Computed values

Crystal	Space group	Case	Theory	Electronic specific heat coefficient C_el/T [mJ/(mol K²)]
(110) ordered Ta0.5Nb0.5W surface	No. 225	4.5 Å film	PBEsol+DMFT	6.750
IrNiSe4	No. 12	ultrathin sheet, 2 layers	PBEsol+DMFT	10.860